First-principles data

With r2SCAN, we obtain for Ge3C4 (space group Cm, No. 8) a DOS within ~0.4 eV of EF of 0.157 states/eV per atom.
Calculations on Al_Hf-Sc_Hf in ordered Hf0.5Zr0.5O2 (space group Pc, No. 7) (ordered alloy) with HSE06 (remark: the host may rearrange around Al_Hf–Sc_Hf(+1); the host may rearrange around Al_Hf(+1); the host may rearrange around Sc_Hf(+1)) yield an association energy (Fermi level at the host's own trapped hole's level, positive means attraction) of 1.31 eV.
With HSE06+SOC, we obtain for ZnSnSbP (space group Cc, No. 9) a thermoelectric power of the undoped crystal along its lowest-resistivity direction at 600 K of -17 μV K⁻¹, a thermoelectric power of the undoped crystal along its lowest-resistivity direction at 900 K of -22 μV K⁻¹, a 600 K undoped thermopower along the axis of second-highest σ of -505 μV K⁻¹, a 900 K undoped thermopower along the axis of second-highest σ of -332 μV K⁻¹, a Seebeck coefficient S of the undoped material at 600 K along the principal axis of lowest conductivity of -567 μV K⁻¹ and a Seebeck coefficient S of the undoped material at 900 K along the principal axis of lowest conductivity of -388 μV K⁻¹.
With r2SCAN, we obtain for the (001) surface of Ni5Zn2Al (space group I4/mmm) (ending in 2 Ni over NiAl) a work function φ of 4.80 eV.